First-principles data

* Hf1 Se4 V1 (P-3m1, trigonal): GGA-PBEsol (remark: another spin order may be lower) total magnetic moment per formula unit 1.09 μB
* TiO (titanium(II) oxide) (Pmm2, orthorhombic): r²SCAN+U total magnetic moment per formula unit 0.00 μB